DFT results

Zn4CaSr5 (P4/mmm) by PET-OMAD-S (machine-learned potential) => conventional cell volume 314.0 Å³, number of formula units Z 1
Al2GaScN4 (P-42m) by DFT-PBEsol => conventional cell volume 92.87 Å³, number of atoms in the cell 8, volume per atom 11.61 Å³
Ga3Zn3V (R-3m) by HSEsol => conventional cell volume (hexagonal axes, 21 atoms) 321.7 Å³
TlB2F7 (Pa-3) by r²SCAN0 => conventional cell volume (40 atoms) 599.6 Å³
Fe2As (P4/nmm) by DFT-HSE06 => conventional cell volume (6 atoms) 88.20 Å³
WLaSr3N5 (P21/c) by DFT-r2SCAN => conventional cell volume 734.8 Å³, number of formula units Z 4
CaB6 (Pm-3m) by DFT-PBE => conventional cell volume (Z = 1) 71.33 Å³, volume per atom 10.19 Å³
BaEu4Li (P4/mmm) by DFT-r2SCAN => conventional cell volume 258.2 Å³, number of atoms in the cell 6, volume per atom 43.03 Å³
Al2WMoV8 (I4/mmm) by vdW-DF3-opt1 => conventional cell volume 329.1 Å³, number of atoms in the cell 24
Na3BN2 (P21/c) by r²SCAN+rVV10 => conventional cell volume 322.6 Å³, number of formula units Z 4
PtPd2Rh (P4/mmm) by DFT-r2SCAN => conventional cell volume 59.28 Å³, number of formula units Z 1
W8SiCN6 (Fmm2) by DFT-PBEsol => conventional cell volume 688.2 Å³, number of atoms in the cell 64